Task: estimate the PBE result for Ir.
Answer: cell volume V (4 atoms) 57.98 Å³

Q: What does r2SCAN give for La$_{7}$Rh$_{3}$ in P6$_{3}$mc?
A: The volume of the conventional unit cell is 588.0 Å³ and the number of formula units Z is 2.

Task: estimate the PBE+D3(BJ) result for Bi$_{6}$S$_{2}$Se$_{3}$Te$_{4}$ in Cm.
Answer: unit-cell volume 895.3 Å³, number of formula units Z 2 and volume per atom 29.84 Å³

Task: estimate the r2SCAN result for MgRh$_{4}$In$_{3}$ in Cmmm.
Answer: unit cell volume 257.3 Å³ and number of formula units Z 2

Task: estimate the Stillinger-Weber (force field) result for Cd$_{2}$Hg$_{2}$Se$_{3}$Te in Pm.
Answer: volume of the conventional unit cell 234.1 Å³ and number of atoms in the cell 8

Q: What does r2SCAN+SOC give for Rh$_{3}$Cd in P6$_{3}$/mmc?
A: The unit cell volume (8 atoms) is 119.9 Å³.

Task: estimate the CHGNet 0.3.0+D3(BJ) (machine-learned potential) result for Rb$_{2}$PtC$_{2}$ in P$\bar{3}$m1.
Answer: unit-cell volume (5 atoms) 126.8 Å³

Task: estimate the HSE06 result for InOF in P2$_{1}$/c (remark: doubtful).
Answer: cell volume (Z = 4) 151.8 Å³

Q: What does r2SCAN give for Rb$_{2}$Na$_{2}$SeTe in P4mm?
A: The unit cell volume is 205.0 Å³ and the number of formula units Z is 1.

Q: What does r2SCAN give for Mn$_{2}$Al$_{8}$C$_{5}$ in R$\bar{3}$m?
A: The unit-cell volume (hexagonal axes, Z = 3) is 592.2 Å³.

Task: estimate the PBE result for YInAl$_{2}$O$_{6}$ in R3.
Answer: volume of the unit cell (hexagonal axes, Z = 3) 337.1 Å³

Task: estimate the HSE06 result for ZnGa$_{2}$S$_{2}$Se$_{2}$ in P1.
Answer: unit cell volume 159.8 Å³ and number of atoms in the cell 7